Compound & Space group & Method & Remark & Result \\
\hline
Ge1 Se3 Si1 & P21/c & r2SCAN+D4 & - & unit cell volume 515.6 Å³; number of atoms in the cell 20 \\
BiAlWO6 & P3 & r2SCAN meta-GGA & - & unit cell volume 112.7 Å³; number of atoms in the cell 9 \\
CsKIn2Pb2 & P4mm & DFT (PBEsol) & - & unit cell volume 221.3 Å³; number of formula units Z 1; volume per atom 36.88 Å³ \\
Al5 As1 P2 Sb2 & R3m & DFT (PBEsol) & - & unit cell volume (hexagonal axes, 60 atoms) 1458 Å³ \\
FeCo3Zn4O8 & Cm & PBE+U & - & unit cell volume (Z = 2) 398.1 Å³ \\
Fe1 Ti2 V3 & R-3m & MACE-MPA-0 (machine-learned potential) & doubtful: it relaxed to a cell whose proportions differ from the given one's by over 8% & unit cell volume (hexagonal axes) 256.7 Å³; number of formula units Z 3; volume per atom 14.26 Å³ \\
As1 Ga6 N2 P3 & P3m1 & DFT (PBEsol) & - & unit cell volume 209.2 Å³; number of atoms in the cell 12 \\
Br1 I1 Pd1 & P21/c & r2SCAN+rVV10 & - & unit cell volume 344.9 Å³; number of formula units Z 4 \\
Ba1 Ca1 In1 O6 Ru1 & F-43m & DFT (PBEsol) & not the ground state & unit cell volume (Z = 4) 526.7 Å³ \\
B1 Ca1 H1 O3 & P21 & r2SCAN meta-GGA & - & unit cell volume 128.5 Å³; number of formula units Z 2; volume per atom 10.71 Å³ \\
Br6 Cs1 Os1 & R-3m & r2SCAN meta-GGA & - & unit cell volume (hexagonal axes, Z = 3) 895.3 Å³; volume per atom 37.30 Å³ \\
Cu1 Ga1 Ge1 Zr6 & P-6 & DFT (PBEsol) & - & unit cell volume 175.1 Å³; number of atoms in the cell 9; volume per atom 19.46 Å³ \\